First-principles data

When BiInNbTe$_{5}$ (P2$_{1}$/m, monoclinic) is calculated with r2SCAN+rVV10 (remark: the magnetic order is undecided), the magnetic moment per formula unit is 0.00 μB.